| Compound | Symmetry | Functional | Result |
|---|---|---|---|
| GaSiTe | R-3m | r2SCAN+rVV10 | band gap pressure coefficient -156 meV/GPa; theoretical slope of Eg versus the natural logarithm of volume 4.82 eV; incompressibility K 30.8 GPa |
| C10H22O2 | P21/c | r2SCAN+rVV10 | band gap pressure coefficient 133 meV/GPa; theoretical slope of Eg versus the natural logarithm of volume -1.76 eV; theoretical volume deformation potential of the minimum direct band gap -2.58 eV; incompressibility K 13.3 GPa |